First-principles data

With r2SCAN, we obtain for NaCu3TiS4 [P-43m] an energy above the convex hull of 0.0 meV per atom, an atomisation energy per atom of 4.19 eV/atom and a volumetric mass density of 3.66 g/cc. Calculations on Pd6CuZn [P4/mmm] with r2SCAN yield an abs. cross section per particle volume (small sphere in water, 400–700 nm) of 18 μm²/μm³ and an abs. cross section per particle volume (small sphere in water, 700–1350 nm) of 4.0 μm²/μm³. Calculations on Cd3Zn2S4Te [R3m] with PBEsol yield a volume of 24.2 Å³ per atom. Calculations on the Th14Hf7TiO44 (1-10) surface [P1] with r2SCAN yield an E_surf of 1.50 J m-2.